{"formula": "tetragonal PtPb3Bi intermetallic", "sg": "P42/mnm", "xc": "r2SCAN+rVV10", "unscreened Drude plasma frequency ħω_p [eV]": 4.01, "lowest bare plasma energy over all polarisations [eV]": 3.54, "lowest plasmon energy [eV]": 13.13, "negative of the ratio of the real to the imaginary part of the permittivity at 633 nm": 0.42, "fraction of incident sunlight absorbed by an opaque specimen [%]": 31, "T_vis of a 10 nm film [%]": 17}
{"formula": "tetragonal tantalum aluminum gallium germanide (Ta8AlGaGe2)", "sg": "P422", "xc": "r²SCAN", "softest optical mode frequency at q = 0 (negative if unstable) [cm-1]": 95.17}
{"formula": "monoclinic aluminum tantalum sulfide (AlTaS4)", "sg": "P2/m", "case": "holes", "xc": "HSE06 + spin-orbit coupling", "thermopower S with 1e+18 carriers/cm³ at 900 K [μV/K]": -113, "thermopower S with 1e+19 carriers/cm³ at 900 K [μV/K]": 265, "thermopower S with 1e+20 carriers/cm³ at 900 K [μV/K]": 306, "thermopower S with 1e+21 carriers/cm³ at 900 K [μV/K]": 150}
{"formula": "WTiS2Se2", "sg": "P3m1", "xc": "rVV10", "theoretical band gap [eV]": 0.0}
{"formula": "monoclinic Mg18Al11 intermetallic", "sg": "Cm", "xc": "r²SCAN", "elastic stiffness constant C46 [GPa]": -0.8}
{"formula": "tetragonal MgIrGa intermetallic", "sg": "I4mm", "xc": "rSCAN", "near-Fermi-level density of states (DOS, window half-width ≈ 0.2 eV) [states/eV per atom]": 0.362, "average Fermi velocity [10⁵ m/s]": 3.395}
{"formula": "monoclinic copper cadmium bromide (Cu5CdBr12)", "sg": "C2/m", "xc": "r2SCAN+U+rVV10", "E_above_hull [meV per atom]": 18, "calculated density [g/cm³]": 5.02}
{"formula": "tetragonal Zr2ScFe2Cu intermetallic", "sg": "I4mm", "xc": "PET-OMAD-S (machine-learned potential)", "volume [Å^3/atom]": 16}